DFT results

Formula	Space group	Case	Method	Result
AuGaO2	P6_3/mmc	-	r²SCAN	shear elastic modulus 60 GPa; tensile modulus 162 GPa
IrPt	R-3m	+3% biaxial strain in the (10-10) plane, other dimensions held	WC	computed bandgap energy 0.00 eV